DFT results

triclinic CrAsS3 (P-1) was studied in Boltzmann equation in r2SCAN+rVV10 (remark: without scattering by spins), where its ratio of the best direction's lattice thermal conductivity to the worst's at 300 K by the Boltzmann equation in r2SCAN equals 5.58, its lattice thermal conductivity in r2SCAN with dispersion forces at 300 K in the worst direction equals 1.38 W/(m K) and its mean lattice thermal conductivity at 300 K by the Boltzmann equation in r2SCAN equals 5.38 W/(m K).